{"compound": "simple cubic tin", "method": "PBE", "cell volume V (1 atom) [Å³]": 29.25}
{"compound": "IrLiMg", "space_group": "Pnma", "method": "r2SCAN", "cell volume V (Z = 4) [Å³]": 174.6, "volume per atom [Å³]": 14.55}
{"compound": "BiRu3SbTi2", "space_group": "Cm", "method": "PBEsol", "cell volume V [Å³]": 238.2, "number of atoms in the cell": 14}
{"compound": "Al2Pd2Sc", "space_group": "C2/m", "method": "PET-MAD-S 1.6 (machine-learned potential)", "cell volume V [Å³]": 167.9, "number of atoms in the cell": 10}
{"compound": "β-SrBr2", "space_group": "Fm-3m", "method": "PET-OMAD-S (machine-learned potential)", "cell volume V (Z = 4) [Å³]": 389.8}
{"compound": "Co2Cu2GaIn", "space_group": "P-6m2", "method": "PBE", "cell volume V (6 atoms) [Å³]": 81.55, "volume per atom [Å³]": 13.59}
{"compound": "GeSiN2S", "space_group": "C2", "method": "r2SCAN+rVV10", "cell volume V (Z = 28) [Å³]": 2050}
{"compound": "RbBaLuSeO6", "space_group": "F-43m", "method": "r2SCAN", "cell volume V (40 atoms) [Å³]": 529.6}